Al2BP3 (space group I-4m2), +0.5% uniaxial strain along [100] by LDA => computed smallest direct gap 0.868 eV
ScOs2 (space group P63/mmc) by r2SCAN => D_calc 14.26 g cm⁻³, E_compound − E_competing phases -181 meV/atom, E_coh per atom 7.18 eV atom⁻¹, electronic DOS g(EF) 0.88 per eV per atom